Task: estimate the r²SCAN+rVV10 result for Cs₂Rb₃InBr₆ (space group C2/m).
Answer: electron density of states mass 1.0 m_e, effective density of conduction states at 300 K 2.6e+19 per cm³, distance to the next conduction band 0.47 eV, hole mass 7.8 m_e, hole density of states mass 9.9 m_e and effective density of valence states at 300 K 7.8e+20 per cm³

Task: estimate the DFT-r2SCAN result for KMnOsO₆ (space group P312).
Answer: electron density of states mass 9.0 m_e, effective density of conduction states at 300 K 6.8e+20 per cm³, distance to the next conduction band of its spin 0.01 eV, hole density of states mass 20 m_e, effective density of valence states at 300 K 2.2e+21 per cm³ and distance to the next valence band of its spin 0.03 eV

Q: What does DFT-r2SCAN give for Pb(SeO3)2 (space group P21/c)?
A: The electron density of states mass is 1.3 m_e, the effective density of conduction states at 300 K is 3.6e+19 per cm³, the distance to the next conduction band is 1.23 eV, the hole mass is 2.8 m_e, the hole density of states mass is 3.1 m_e and the effective density of valence states at 300 K is 1.4e+20 per cm³.

Task: estimate the r²SCAN+rVV10 result for Cs₂BiGaBr₆ (space group I4/m).
Answer: electron density of states mass 0.42 m_e, effective density of conduction states at 300 K 6.9e+18 per cm³, distance to the next conduction band 0.02 eV, hole mass 0.099 m_e, hole density of states mass 0.091 m_e and effective density of valence states at 300 K 6.9e+17 per cm³

Task: estimate the r²SCAN+rVV10 result for Rb2CuRhBr6 (space group P-3m1).
Answer: electron density of states mass 2.3 m_e, effective density of conduction states at 300 K 9e+19 per cm³, distance to the next conduction band 0.42 eV, hole mass 9.0 m_e, hole density of states mass 22 m_e and effective density of valence states at 300 K 2.6e+21 per cm³

Task: estimate the r²SCAN+rVV10 result for C₉H₁₆O₄ (space group P1̄).
Answer: electron density of states mass 12 m_e, effective density of conduction states at 300 K 1e+21 per cm³, distance to the next conduction band 0.05 eV, hole mass 33 m_e, hole density of states mass 13 m_e and effective density of valence states at 300 K 1.2e+21 per cm³

Q: What does DFT-r2SCAN give for Li2TaNbS4 (space group P-6m2)?
A: The electron density of states mass is 2.0 m_e, the effective density of conduction states at 300 K is 7.1e+19 per cm³, the distance to the next conduction band is 0.51 eV, the hole mass is 0.60 m_e, the hole density of states mass is 0.59 m_e and the effective density of valence states at 300 K is 1.1e+19 per cm³.

Q: What does DFT-r2SCAN give for K₆Be₄O(CO₃)₆ (space group R3̄)?
A: The electron density of states mass is 0.79 m_e, the effective density of conduction states at 300 K is 1.8e+19 per cm³, the distance to the next conduction band is 0.79 eV, the hole density of states mass is 33 m_e, the effective density of valence states at 300 K is 4.7e+21 per cm³ and the distance to the next valence band is 0.00 eV.

Q: What does r²SCAN+rVV10 give for C₁₆H₁₀FNOS (space group P1̄)?
A: The electron density of states mass is 5.0 m_e, the effective density of conduction states at 300 K is 2.8e+20 per cm³, the distance to the next conduction band is 0.26 eV, the hole mass is 5.2 m_e, the hole density of states mass is 4.9 m_e and the effective density of valence states at 300 K is 2.7e+20 per cm³.

Q: What does DFT-r2SCAN give for Ba3Sc(CO3)F7 (space group Cmcm)?
A: The electron density of states mass is 17 m_e, the effective density of conduction states at 300 K is 1.8e+21 per cm³, the distance to the next conduction band is 0.00 eV, the hole density of states mass is 18 m_e, the effective density of valence states at 300 K is 1.9e+21 per cm³ and the distance to the next valence band is 0.00 eV.

Task: estimate the r²SCAN+rVV10 result for K₂OsO₂Br₄ (space group I4/mmm).
Answer: electron density of states mass 2.2 m_e, effective density of conduction states at 300 K 8.1e+19 per cm³, distance to the next conduction band 0.13 eV, hole mass 2.1 m_e, hole density of states mass 5.7 m_e and effective density of valence states at 300 K 3.4e+20 per cm³

Q: What does r²SCAN+rVV10 give for C4H12Cl4Se2Te (space group P21/c)?
A: The electron density of states mass is 3.1 m_e, the effective density of conduction states at 300 K is 1.4e+20 per cm³, the distance to the next conduction band is 0.00 eV, the hole mass is 0.91 m_e, the hole density of states mass is 1.4 m_e and the effective density of valence states at 300 K is 4.1e+19 per cm³.